GdMgPt (space group P$\bar{6}$2m, No. 189) was studied in r2SCAN meta-GGA, where its bulk modulus equals 88 GPa.

Within r2SCAN meta-GGA, AuInAs$_{2}$ (space group C2/m, No. 12) is found to have a bulk modulus of 59 GPa.

Zr$_{2}$Co$_{2}$Ga (space group Immm, No. 71) was studied in r2SCAN meta-GGA, where its bulk modulus equals 142 GPa.

Within r2SCAN meta-GGA, W$_{3}$CrFe$_{6}$Ge$_{2}$ (space group P3m1, No. 156) is found to have a bulk modulus of 219 GPa.